Calculated properties

* orthorhombic Sr$_2$AlSbTe$_5$ (space group Cmc2$_1$, orthorhombic): r2SCAN+rVV10 isochoric heat capacity (50 K) 118.8 J/(mol K), isochoric heat capacity (100 K) 178.2 J/(mol K), isochoric heat capacity (200 K) 208.8 J/(mol K), isochoric heat capacity (298 K) 216.9 J/(mol K), isochoric heat capacity (600 K) 222.3 J/(mol K), isochoric heat capacity (1000 K) 224.1 J/(mol K)
* Ag4TeSe5 (space group I4/m): r2SCAN isochoric heat capacity (50 K) 136 J/(mol K), isochoric heat capacity (100 K) 208 J/(mol K), isochoric heat capacity (200 K) 238 J/(mol K), isochoric heat capacity (298 K) 244 J/(mol K), isochoric heat capacity (600 K) 248 J/(mol K), isochoric heat capacity (1000 K) 249 J/(mol K)
* trigonal SrRuOsO$_6$ (space group P312, trigonal): r2SCAN isochoric heat capacity (50 K) 31.5 J/(mol K), isochoric heat capacity (100 K) 72.0 J/(mol K), isochoric heat capacity (200 K) 135.0 J/(mol K), isochoric heat capacity (298 K) 171.0 J/(mol K), isochoric heat capacity (600 K) 207.9 J/(mol K), isochoric heat capacity (1000 K) 218.7 J/(mol K)
* 1H-CaAlSi (space group P$\bar{6}$m2, hexagonal): r2SCAN isochoric heat capacity (50 K) 15.9 J/(mol K), isochoric heat capacity (100 K) 39.0 J/(mol K), isochoric heat capacity (200 K) 59.4 J/(mol K), isochoric heat capacity (298 K) 66.9 J/(mol K), isochoric heat capacity (600 K) 72.6 J/(mol K), isochoric heat capacity (1000 K) 74.1 J/(mol K)